DFT results

DFT-r2SCAN predicts that Ba3Nb2O5S2 (space group I4/mmm) has a nearest neighbours (Nb–O) of 2.00 Å, a nearest neighbours (Nb–S) of 2.58 Å and a nearest neighbours (Ba–O) of 2.90 Å.
r²SCAN+U gives AgNiF₄ (space group #14) a nearest neighbours (Ni–F) of 1.96 Å and a nearest neighbours (Ag–F) of 2.04 Å.
r²SCAN+rVV10 gives Cs₂KScSb₂ (space group #72) a nearest neighbours (Sc–Sb) of 2.90 Å, a nearest neighbours (K–Sb) of 3.46 Å and a nearest neighbours (Cs–Sb) of 3.89 Å.
r²SCAN+rVV10 predicts that Cs₃CrSe₄ (space group #39) has a nearest neighbours (Cr–Se) of 2.25 Å and a nearest neighbours (Cs–Se) of 3.45 Å.
r²SCAN+rVV10 predicts that C₃₀H₄₄N₂O₄ (space group #2) has a nearest neighbours (H–O) of 1.01 Å, a nearest neighbours (C–H) of 1.08 Å, a nearest neighbours (C–N) of 1.30 Å, a nearest neighbours (C–O) of 1.34 Å and a nearest neighbours (C–C) of 1.38 Å.
DFT-r2SCAN gives Fe₂MnAl (space group #123) a nearest neighbours (Fe–Fe) of 2.53 Å and a nearest neighbours (Mn–Al) of 2.53 Å.
DFT-r2SCAN gives CrNi₆Ir (space group #139) a nearest neighbours (Ni–Ni) of 2.46 Å and a nearest neighbours (Cr–Ir) of 2.53 Å.
DFT-r2SCAN predicts that Ba₃Mg₄Zn₄ (space group #71) has a nearest neighbours (Mg–Zn) of 2.91 Å and a nearest neighbours (Ba–Zn) of 3.39 Å.
DFT-r2SCAN gives Ca₃Ir₂Ge₃ (space group #63) a nearest neighbours (Ir–Ge) of 2.46 Å, a nearest neighbours (Ca–Ge) of 3.02 Å and a nearest neighbours (Ca–Ir) of 3.08 Å.
r²SCAN+rVV10 gives RbCeMnSe₃ (space group #63) a nearest neighbours (Mn–Se) of 2.49 Å, a nearest neighbours (Ce–Se) of 2.97 Å and a nearest neighbours (Rb–Se) of 3.47 Å.
r²SCAN+U predicts that Ba2MgNpO6 (space group Fm-3m) has a nearest neighbours (Np–O) of 2.07 Å, a nearest neighbours (Mg–O) of 2.11 Å and a nearest neighbours (Ba–O) of 2.95 Å.
r²SCAN+rVV10 predicts that MgTi₈S₁₆ (space group #164) has a nearest neighbours (Ti–S) of 2.38 Å and a nearest neighbours (Mg–S) of 2.55 Å.